{"formula": "K2AgCu2Cl6", "sg": "C2/m", "xc": "r²SCAN+rVV10", "convex hull distance ΔE_hull [meV atom⁻¹]": 49, "cohesive energy per atom [eV/atom]": 3.18, "density of states at the Fermi level [per eV per atom]": 0.36, "unenhanced Sommerfeld coefficient γ [mJ/(mol K²)]": 9.3, "theoretical density [g/cm3]": 3.15}
{"formula": "Zr6SnBi", "sg": "Amm2", "xc": "r2SCAN", "convex hull distance ΔE_hull [meV atom⁻¹]": 36, "cohesive energy per atom [eV/atom]": 5.30, "density of states at the Fermi level [per eV per atom]": 0.66, "unenhanced Sommerfeld coefficient γ [mJ/(mol K²)]": 12.40, "theoretical density [g/cm3]": 8.01, "formation enthalpy with spin-orbit coupling [eV/atom]": -0.321}
{"formula": "Sc3CuAg2", "sg": "P4/mmm", "xc": "r2SCAN", "convex hull distance ΔE_hull [meV atom⁻¹]": 4, "cohesive energy per atom [eV/atom]": 3.88, "density of states at the Fermi level [per eV per atom]": 0.67, "unenhanced Sommerfeld coefficient γ [mJ/(mol K²)]": 9.42, "theoretical density [g/cm3]": 6.06}
{"formula": "Rb2LiZnF6", "sg": "R-3m", "xc": "r2SCAN", "convex hull distance ΔE_hull [meV atom⁻¹]": 7, "cohesive energy per atom [eV/atom]": 3.65, "density of states at the Fermi level [per eV per atom]": 0.74, "unenhanced Sommerfeld coefficient γ [mJ/(mol K²)]": 17.5, "theoretical density [g/cm3]": 4.21}
{"formula": "Y4Sc3Pd2", "sg": "C2/m", "xc": "r2SCAN", "convex hull distance ΔE_hull [meV atom⁻¹]": 80, "cohesive energy per atom [eV/atom]": 4.44, "density of states at the Fermi level [per eV per atom]": 1.13, "unenhanced Sommerfeld coefficient γ [mJ/(mol K²)]": 23.94, "theoretical density [g/cm3]": 4.92}
{"formula": "GaBi (gallium bismide)", "sg": "P2_1/m", "xc": "r²SCAN+rVV10", "convex hull distance ΔE_hull [meV atom⁻¹]": 126, "cohesive energy per atom [eV/atom]": 2.66, "density of states at the Fermi level [per eV per atom]": 0.42, "unenhanced Sommerfeld coefficient γ [mJ/(mol K²)]": 1.96, "theoretical density [g/cm3]": 8.89, "formation enthalpy with spin-orbit coupling [eV/atom]": 0.124}
{"formula": "YAg", "sg": "Pnma", "xc": "r2SCAN", "convex hull distance ΔE_hull [meV atom⁻¹]": 21, "cohesive energy per atom [eV/atom]": 3.80, "density of states at the Fermi level [per eV per atom]": 0.77, "unenhanced Sommerfeld coefficient γ [mJ/(mol K²)]": 3.64, "theoretical density [g/cm3]": 6.61}
{"formula": "VNi4Zn", "sg": "C2/m", "xc": "r2SCAN", "convex hull distance ΔE_hull [meV atom⁻¹]": 91, "cohesive energy per atom [eV/atom]": 4.27, "density of states at the Fermi level [per eV per atom]": 0.80, "unenhanced Sommerfeld coefficient γ [mJ/(mol K²)]": 11.28, "theoretical density [g/cm3]": 8.71}
{"formula": "VNi3Zn2", "sg": "P4/mmm", "xc": "r2SCAN", "convex hull distance ΔE_hull [meV atom⁻¹]": 12, "cohesive energy per atom [eV/atom]": 3.82, "density of states at the Fermi level [per eV per atom]": 0.58, "unenhanced Sommerfeld coefficient γ [mJ/(mol K²)]": 8.22, "theoretical density [g/cm3]": 8.55}
{"formula": "Sr2InGa3", "sg": "Cm", "xc": "r2SCAN", "convex hull distance ΔE_hull [meV atom⁻¹]": 61, "cohesive energy per atom [eV/atom]": 2.96, "density of states at the Fermi level [per eV per atom]": 0.18, "unenhanced Sommerfeld coefficient γ [mJ/(mol K²)]": 2.52, "theoretical density [g/cm3]": 5.51}
{"formula": "La12Fe2In3", "sg": "I4/mmm", "xc": "r2SCAN", "convex hull distance ΔE_hull [meV atom⁻¹]": 67, "cohesive energy per atom [eV/atom]": 3.96, "density of states at the Fermi level [per eV per atom]": 0.90, "unenhanced Sommerfeld coefficient γ [mJ/(mol K²)]": 36.0, "theoretical density [g/cm3]": 6.42}
{"formula": "Y6AgSe5", "sg": "C2/m", "xc": "r2SCAN", "convex hull distance ΔE_hull [meV atom⁻¹]": 0.0, "cohesive energy per atom [eV/atom]": 5.09, "density of states at the Fermi level [per eV per atom]": 0.39, "unenhanced Sommerfeld coefficient γ [mJ/(mol K²)]": 10.9, "theoretical density [g/cm3]": 5.88}
{"formula": "Cr4As3P", "sg": "Pmm2", "xc": "r2SCAN", "convex hull distance ΔE_hull [meV atom⁻¹]": 10, "cohesive energy per atom [eV/atom]": 3.68, "density of states at the Fermi level [per eV per atom]": 0.33, "unenhanced Sommerfeld coefficient γ [mJ/(mol K²)]": 6.16, "theoretical density [g/cm3]": 5.94}
{"formula": "V11Cr", "sg": "Cmmm", "xc": "r2SCAN", "convex hull distance ΔE_hull [meV atom⁻¹]": 5, "cohesive energy per atom [eV/atom]": 4.57, "density of states at the Fermi level [per eV per atom]": 1.34, "unenhanced Sommerfeld coefficient γ [mJ/(mol K²)]": 37.9, "theoretical density [g/cm3]": 6.39}
{"formula": "Pd12AuB4", "sg": "Im-3", "xc": "r2SCAN", "convex hull distance ΔE_hull [meV atom⁻¹]": 69, "cohesive energy per atom [eV/atom]": 4.74, "density of states at the Fermi level [per eV per atom]": 0.40, "unenhanced Sommerfeld coefficient γ [mJ/(mol K²)]": 16.0, "theoretical density [g/cm3]": 10.69, "formation enthalpy with spin-orbit coupling [eV/atom]": -0.183}
{"formula": "InTa3S6", "sg": "P63/mcm", "xc": "r2SCAN", "convex hull distance ΔE_hull [meV atom⁻¹]": 0.0, "cohesive energy per atom [eV/atom]": 5.55, "density of states at the Fermi level [per eV per atom]": 0.42, "unenhanced Sommerfeld coefficient γ [mJ/(mol K²)]": 10.0, "theoretical density [g/cm3]": 6.15, "formation enthalpy with spin-orbit coupling [eV/atom]": -1.145}
{"formula": "Hf2ZrO", "sg": "Pnna", "xc": "r2SCAN", "convex hull distance ΔE_hull [meV atom⁻¹]": 15, "cohesive energy per atom [eV/atom]": 6.78, "density of states at the Fermi level [per eV per atom]": 0.41, "unenhanced Sommerfeld coefficient γ [mJ/(mol K²)]": 3.88, "theoretical density [g/cm3]": 11.03, "formation enthalpy with spin-orbit coupling [eV/atom]": -1.469}
{"formula": "LaAu4Ga", "sg": "Cmcm", "xc": "r2SCAN", "convex hull distance ΔE_hull [meV atom⁻¹]": 80, "cohesive energy per atom [eV/atom]": 3.94, "density of states at the Fermi level [per eV per atom]": 0.42, "unenhanced Sommerfeld coefficient γ [mJ/(mol K²)]": 5.94, "theoretical density [g/cm3]": 13.43, "formation enthalpy with spin-orbit coupling [eV/atom]": -0.541}
{"formula": "Mg2Cu3Al2", "sg": "R-3m", "xc": "r2SCAN", "convex hull distance ΔE_hull [meV atom⁻¹]": 75, "cohesive energy per atom [eV/atom]": 3.34, "density of states at the Fermi level [per eV per atom]": 0.25, "unenhanced Sommerfeld coefficient γ [mJ/(mol K²)]": 4.06, "theoretical density [g/cm3]": 4.48}
{"formula": "Sc2Mg2Hf", "sg": "I4/mmm", "xc": "r2SCAN", "convex hull distance ΔE_hull [meV atom⁻¹]": 0.0, "cohesive energy per atom [eV/atom]": 3.60, "density of states at the Fermi level [per eV per atom]": 0.73, "unenhanced Sommerfeld coefficient γ [mJ/(mol K²)]": 8.60, "theoretical density [g/cm3]": 4.55, "formation enthalpy with spin-orbit coupling [eV/atom]": -0.036}
{"formula": "SmRh2Sn4", "sg": "Pnma", "xc": "r2SCAN", "remark": "4f levels left out", "convex hull distance ΔE_hull [meV atom⁻¹]": 0.0, "density of states at the Fermi level [per eV per atom]": 0.28, "unenhanced Sommerfeld coefficient γ [mJ/(mol K²)]": 4.69, "theoretical density [g/cm3]": 9.32, "formation enthalpy with spin-orbit coupling [eV/atom]": -0.648}
{"formula": "Gd2Pd2Pb", "sg": "P4/mbm", "xc": "r2SCAN", "convex hull distance ΔE_hull [meV atom⁻¹]": 0.0, "cohesive energy per atom [eV/atom]": 4.66, "density of states at the Fermi level [per eV per atom]": 0.50, "unenhanced Sommerfeld coefficient γ [mJ/(mol K²)]": 5.90, "theoretical density [g/cm3]": 10.66, "formation enthalpy with spin-orbit coupling [eV/atom]": -0.850}
{"formula": "Ca3Zn4Si2", "sg": "C2/m", "xc": "r2SCAN", "convex hull distance ΔE_hull [meV atom⁻¹]": 25, "cohesive energy per atom [eV/atom]": 2.82, "density of states at the Fermi level [per eV per atom]": 0.30, "unenhanced Sommerfeld coefficient γ [mJ/(mol K²)]": 6.30, "theoretical density [g/cm3]": 3.85}
{"formula": "MnFe", "sg": "Cm", "xc": "r2SCAN", "convex hull distance ΔE_hull [meV atom⁻¹]": 64, "cohesive energy per atom [eV/atom]": 3.88, "density of states at the Fermi level [per eV per atom]": 0.66, "unenhanced Sommerfeld coefficient γ [mJ/(mol K²)]": 3.14, "theoretical density [g/cm3]": 7.26}
{"formula": "SrCu4Au3O12", "sg": "Im-3", "xc": "r2SCAN", "convex hull distance ΔE_hull [meV atom⁻¹]": 61, "cohesive energy per atom [eV/atom]": 3.79, "density of states at the Fermi level [per eV per atom]": 0.45, "unenhanced Sommerfeld coefficient γ [mJ/(mol K²)]": 21.0, "theoretical density [g/cm3]": 8.87, "formation enthalpy with spin-orbit coupling [eV/atom]": -0.727}
{"formula": "BaMgIn3", "sg": "I4mm", "xc": "r2SCAN", "convex hull distance ΔE_hull [meV atom⁻¹]": 45, "cohesive energy per atom [eV/atom]": 2.64, "density of states at the Fermi level [per eV per atom]": 0.38, "unenhanced Sommerfeld coefficient γ [mJ/(mol K²)]": 4.45, "theoretical density [g/cm3]": 5.66}
{"formula": "La5In3O", "sg": "I4/mcm", "xc": "r2SCAN", "convex hull distance ΔE_hull [meV atom⁻¹]": 12, "cohesive energy per atom [eV/atom]": 4.47, "density of states at the Fermi level [per eV per atom]": 0.50, "unenhanced Sommerfeld coefficient γ [mJ/(mol K²)]": 10.71, "theoretical density [g/cm3]": 6.31}
{"formula": "Sc2MnCo3", "sg": "P6_3/mmc", "xc": "r2SCAN", "convex hull distance ΔE_hull [meV atom⁻¹]": 29, "cohesive energy per atom [eV/atom]": 4.50, "density of states at the Fermi level [per eV per atom]": 0.65, "unenhanced Sommerfeld coefficient γ [mJ/(mol K²)]": 9.18, "theoretical density [g/cm3]": 6.19}
{"formula": "Rh2VGa", "sg": "I4/mmm", "xc": "r2SCAN", "convex hull distance ΔE_hull [meV atom⁻¹]": 0.0, "cohesive energy per atom [eV/atom]": 5.22, "density of states at the Fermi level [per eV per atom]": 0.39, "unenhanced Sommerfeld coefficient γ [mJ/(mol K²)]": 3.68, "theoretical density [g/cm3]": 9.99}
{"formula": "Zr2IrCu", "sg": "P2_1/m", "xc": "r2SCAN", "convex hull distance ΔE_hull [meV atom⁻¹]": 0.0, "cohesive energy per atom [eV/atom]": 6.24, "density of states at the Fermi level [per eV per atom]": 0.51, "unenhanced Sommerfeld coefficient γ [mJ/(mol K²)]": 4.76, "theoretical density [g/cm3]": 10.09, "formation enthalpy with spin-orbit coupling [eV/atom]": -0.640}
{"formula": "La2CuGe6", "sg": "Amm2", "xc": "r2SCAN", "convex hull distance ΔE_hull [meV atom⁻¹]": 68, "cohesive energy per atom [eV/atom]": 4.38, "density of states at the Fermi level [per eV per atom]": 0.27, "unenhanced Sommerfeld coefficient γ [mJ/(mol K²)]": 5.76, "theoretical density [g/cm3]": 6.67}
{"formula": "Hf3Mn2Zn", "sg": "P4/mmm", "xc": "r2SCAN", "convex hull distance ΔE_hull [meV atom⁻¹]": 104, "cohesive energy per atom [eV/atom]": 4.60, "density of states at the Fermi level [per eV per atom]": 1.05, "unenhanced Sommerfeld coefficient γ [mJ/(mol K²)]": 14.82, "theoretical density [g/cm3]": 11.16, "formation enthalpy with spin-orbit coupling [eV/atom]": -0.101}